Calculated properties

w-AlN, V_N-Zr_Al complex
functional: hybrid DFT (HSE06)
remark: Zr_Al–v_N(+4) may not be converged; at or just beyond a band edge in HSE06
ε(4+/3+) − Ev: -0.08 eV
Ec − ε(4+/3+): 5.68 eV

AlGaSrS4 [P4/nbm], H_i defect, optimal growth conditions for forming the defect
functional: r2SCAN with HSE06 band edges
defect formation energy E^f for a mid-gap Fermi level: 1.65 eV

Ir4TiY2Si3 [P-4m2], 193Ir Mössbauer spectrum
functional: DFT (r2SCAN)
mean IS (vs. metallic Ir): 0.90 mm/s

ErPO4 [I41/amd], Cl_O defect
functional: r2SCAN with HSE06 band edges
zero-phonon line for hole capture in charge state -1: 4.09 eV
Franck–Condon relaxation energy on hole trapping by the -1 charge state: 1.83 eV
average vibrational quantum for hole capture by a center of charge -1: 73 meV
lower bound to the Huang-Rhys S factor for hole capture at a centre in charge state -1: 24.9
classical barrier ΔEb for non-radiative hole capture in the -1 charge state: 0.70 eV
vertical emission energy for radiative hole capture by the -1 state: 2.27 eV

Sn2CdBeAs4 [I-4]
functional: r2SCAN+rVV10
band gap pressure coefficient: 57.0 meV/GPa
calculated V(dE_g/dV): -3.62 eV
calculated hydrostatic deformation potential of the lowest direct gap (dE/d ln V): -3.62 eV
incompressibility K: 63.6 GPa

OF2 [Aea2]
functional: HSEsol
calculated direct band gap: 6.43 eV
mass per unit volume: 1.47 g/cm^3
formation energy ΔEcp relative to the most competing phases: 45 meV atom⁻¹

PaTlI6 [C2/m]
functional: hybrid DFT (HSE06)
calculated Eg: 2.38 eV

ZrSiS [P4/nmm], holes
functional: r2SCAN with spin–orbit coupling
remark: The undoped crystal's own electrons and holes change the coefficient by 10 μV/K or more up to 10²⁰ per cm³ at 300 K, up to 10²¹ at 600 K and up to 10²¹ at 900 K, and the second set's often at heavier doping and lower temperature too. Those values hang on the overlap, and on giving electrons and holes the same relaxation time. r2SCAN can close a real gap
Seebeck coefficient S at T = 900 K and doping concentration 1e+18 cm⁻³: 20 μV K⁻¹
Seebeck coefficient S at T = 900 K and doping concentration 1e+19 cm⁻³: 21 μV K⁻¹
Seebeck coefficient S at T = 900 K and doping concentration 1e+20 cm⁻³: 27 μV K⁻¹
Seebeck coefficient S at T = 900 K and doping concentration 1e+21 cm⁻³: 58 μV K⁻¹

NbS3 [P21/m]
functional: r2SCAN+rVV10
L*: 68
a*: -1
CIELAB b*: 13
CIELAB chroma C*: 13

(10-12)-oriented Ni3Sc2Si surface [P63/mmc]
functional: RPBE
RPBE molecular adsorption energy of N2: -0.51 eV

Pt2CoCr [P4/mmm]
functional: DFT (LDA)
remark: doubtful
calculated Eg: 0.00 eV

Nb3Te5 [P1]
functional: r2SCAN+rVV10
calculated Eg: 0.00 eV

Ni5Pr [P6/mmm]
functional: r2SCAN+D4
E_form: -0.21 eV atom⁻¹
experimental value: formation enthalpy = -161 kJ/mol, or -0.278 eV/atom (298 K, uses interpolated dissolution enthalpy for Pr, aluminium solution calorimetry)

amorphous Ti59Mo27Pd14
functional: DFT (r2SCAN)
remark: a learned potential made the glass; this method failed its lab check
thermal conductivity k at 300 K: 5.43 W m-1 K-1
κe at 300 K: 4.71 W m-1 K-1
vibrational thermal conductivity at 300 K: 0.72 W m-1 K-1

GaCdSbS [R3m]
functional: hybrid DFT (HSE06)
calculated Eg: 0.87 eV

Pd3ZrSr2Sb4 [P-4m2]
functional: DFT (r2SCAN)
average volume per atom: 24.6 Å³ per atom